Calculated properties

compound; space group; system; functional; result; experimental value
Sm₂CrN₃; Immm, orthorhombic; spin polarization neglected; GGA-PBE; "density ρ 8.02 g cm⁻³; electronic DOS g(EF) 0.75 per eV per atom"; -
cadmium diarsenide; I4₁22, tetragonal; -; r2SCAN+D4; "density ρ 5.81 g cm⁻³; decomposition energy ΔEd (compound minus competing phases) -26 meV atom⁻¹"; density 5.64 g/cm³ (tetragonal)